Calculated properties

1. trirutile MoCr$_2$O$_6$, at 600 K: r2SCAN+U lattice thermal conductivity 10 W/(m K), isotope-pure lattice thermal conductivity (LTC) 10 W/(m K), lattice thermal conductivity at a crystallite size of 100 nm 7.2 W/(m K), lattice contribution to the thermal diffusivity 2.8 mm²/s, ρc_v 3.66 MJ/(m³ K), anharmonic phonon line width in % of frequency (heat-capacity-weighted average) 2.6
2. MnP-type nickel germanide, at 600 K: r2SCAN (remark: metallic, and in good metals electrons carry most of the heat; by r2SCAN, their part is 67 W/(m K) at 300 K; the lattice part leaves out scattering by electrons, so may be too high) lattice thermal conductivity 3.5 W/(m K), isotope-pure lattice thermal conductivity (LTC) 3.5 W/(m K), lattice thermal conductivity at a crystallite size of 100 nm 2.9 W/(m K), lattice contribution to the thermal diffusivity 1.1 mm²/s, ρc_v 3.06 MJ/(m³ K), anharmonic phonon line width in % of frequency (heat-capacity-weighted average) 3.0
3. MnSnP$_2$O$_8$ (#11), at 600 K: r2SCAN+U lattice thermal conductivity 2.6 W/(m K), isotope-pure lattice thermal conductivity (LTC) 2.6 W/(m K), lattice thermal conductivity at a crystallite size of 100 nm 2.1 W/(m K), lattice contribution to the thermal diffusivity 0.91 mm²/s, ρc_v 2.91 MJ/(m³ K), anharmonic phonon line width in % of frequency (heat-capacity-weighted average) 3.8
4. BeMgS$_2$ (#122), at 300 K: r2SCAN a-axis phonon thermal conductivity κ$_{ph}$ 26 W/(m K), κ$_L$ along b 26 W/(m K), lattice thermal conductivity κ$_l$ in the c direction 22 W/(m K)
5. CuAlP2S6 (R3), at 600 K: r2SCAN+rVV10 a-axis phonon thermal conductivity κ$_{ph}$ 3.2 W/(m K), κ$_L$ along b 3.2 W/(m K), lattice thermal conductivity κ$_l$ in the c direction 0.54 W/(m K)
6. In$_2$NiSe$_4$ (#1), at 600 K: r2SCAN+rVV10 lattice thermal conductivity 0.98 W/(m K), isotope-pure lattice thermal conductivity (LTC) 0.99 W/(m K), lattice thermal conductivity at a crystallite size of 100 nm 0.82 W/(m K), lattice contribution to the thermal diffusivity 0.63 mm²/s, ρc_v 1.57 MJ/(m³ K), anharmonic phonon line width in % of frequency (heat-capacity-weighted average) 3.8
7. AgInSe$_2$O$_8$ (#12), at 300 K: r2SCAN a-axis phonon thermal conductivity κ$_{ph}$ 0.94 W/(m K), κ$_L$ along b 1.7 W/(m K), lattice thermal conductivity κ$_l$ in the c direction 0.79 W/(m K)
8. β-Cu$_3$Ti, at 600 K: r2SCAN (remark: metallic, and in good metals electrons carry most of the heat; by r2SCAN, their part is 26 W/(m K) at 300 K; the lattice part leaves out scattering by electrons, so may be too high) a-axis phonon thermal conductivity κ$_{ph}$ 3.2 W/(m K), κ$_L$ along b 2.7 W/(m K), lattice thermal conductivity κ$_l$ in the c direction 3.0 W/(m K)
9. Ba3TaAs3O (Pnma), at 300 K: r2SCAN+rVV10 a-axis phonon thermal conductivity κ$_{ph}$ 2.5 W/(m K), κ$_L$ along b 2.2 W/(m K), lattice thermal conductivity κ$_l$ in the c direction 1.3 W/(m K)
10. P2Se (P21/m), at 600 K: r2SCAN+rVV10 lattice thermal conductivity 4.1 W/(m K), isotope-pure lattice thermal conductivity (LTC) 4.2 W/(m K), lattice thermal conductivity at a crystallite size of 100 nm 3.2 W/(m K), lattice contribution to the thermal diffusivity 2.2 mm²/s, ρc_v 1.88 MJ/(m³ K), anharmonic phonon line width in % of frequency (heat-capacity-weighted average) 2.1
11. scandium aluminate (#148), at 300 K: r2SCAN lattice thermal conductivity 15 W/(m K), isotope-pure lattice thermal conductivity (LTC) 15 W/(m K), lattice thermal conductivity at a crystallite size of 100 nm 9.7 W/(m K), lattice contribution to the thermal diffusivity 5.3 mm²/s, ρc_v 2.93 MJ/(m³ K), anharmonic phonon line width in % of frequency (heat-capacity-weighted average) 1.3
12. NbLa$_2$RbO$_6$ (#12), at 300 K: r2SCAN lattice thermal conductivity 3.4 W/(m K), isotope-pure lattice thermal conductivity (LTC) 3.4 W/(m K), lattice thermal conductivity at a crystallite size of 100 nm 2.4 W/(m K), lattice contribution to the thermal diffusivity 1.6 mm²/s, ρc_v 2.10 MJ/(m³ K), anharmonic phonon line width in % of frequency (heat-capacity-weighted average) 2.5